{"formula": "YInGe2O7", "sg": "#5", "xc": "HSE06", "unit cell volume (Z = 2) [Å³]": 295.5}
{"formula": "titanite (CaTiSiO5)", "sg": "#15", "xc": "rigid-ion Morse (force field)", "unit cell volume [Å³]": 374.0, "number of atoms in the cell": 32, "volume per atom [Å³]": 11.69}